Computed values

zinc-blende BeS in F-43m, +1% biaxial strain in the (110) plane by PBEsol -> E_strain 1.864 meV atom⁻¹, mean biaxial stress (tension positive) 2.138 GPa
Co2NiGe2 in R3m, uniaxial strain ∥ [11-20]: -1.6% by SevenNet-l3i5 (machine-learned potential) -> E_strain 0.644 meV atom⁻¹, uniaxial stress (tension positive) -1.047 GPa
ordered InAs0.25Sb0.75 in Pmm2, (001)-plane biaxial strain: +2% by vdW-DF2 -> E_strain 3.684 meV atom⁻¹, mean biaxial stress (tension positive) 0.784 GPa
Ir5Pt in Cmmm, (001)-plane biaxial strain: -1% by PET-MAD-S 1.6 (machine-learned potential) -> E_strain 4.704 meV atom⁻¹, mean biaxial stress (tension positive) -5.309 GPa